Computed values

| Formula | Space group | Theory | Remark | Result |
|---|---|---|---|---|
| B2 CoAl | Pm-3m | r²SCAN | - | volume of the unit cell 22.46 Å³; number of atoms in the cell 2 |
| rhombohedral ScTe₂As₃Se | R3m | PBE+D3(BJ) | - | unit cell volume (hexagonal axes, 21 atoms) 495.9 Å³; volume per atom 23.62 Å³ |
| orthorhombic Si₃Ge₂C | Imm2 | SevenNet-l3i5 (machine-learned potential) | doubtful: it relaxed to a cell whose proportions differ from the given one's by over 8% | cell volume 208.8 Å³; number of atoms in the cell 12 |
| monoclinic TlBSe₃ | Cc | r²SCAN+rVV10 | - | unit cell volume (20 atoms) 480.6 Å³ |
| orthorhombic Pb₂InNbO₆ | Amm2 | DFT-LDA | - | unit cell volume 277.4 Å³; number of formula units Z 2; volume per atom 13.87 Å³ |
| tetragonal MoAg₂Cu | I4/mmm | r²SCAN-L | - | cell volume (Z = 2) 125.8 Å³; volume per atom 15.72 Å³ |
| trigonal TaNb₂N₃ | P3̄m1 | MACE-MPA-0 (machine-learned potential) | - | volume of the conventional unit cell (Z = 1) 66.31 Å³; volume per atom 11.05 Å³ |
| Ga4SeS3 | P3m1 | PBE+D3(BJ) | - | cell volume (8 atoms) 177.7 Å³; volume per atom 22.21 Å³ |